At the Boltzmann equation in PET-MAD, on a structure that the potential relaxed and DFT didn't, with Cs's mass set to 39.1 level, CsLiSc2Si4O12 (C2/m) (temperature: 300, mass of: Cs, mass: 39.1) shows a direction-averaged lattice thermal conductivity κ_lat at 300 K from the phonon BTE with a machine learning potential and one element's atomic mass altered of 8.15 W/(m K), a largest principal value of the MLIP-BTE lattice thermal conductivity tensor at 300 K after mass substitution on one element of 12.24 W/(m K) and an average isotopically pure lattice thermal conductivity at 300 K (BTE, machine-learning potential, atomic mass of one element changed) of 8.20 W/(m K).